crystal & space group & method & birefringence δ & refractive index n \\
\hline
NaCaAs & No. 62 & r2SCAN, of the electrons alone, at long wavelengths & 0.027 & 2.747 \\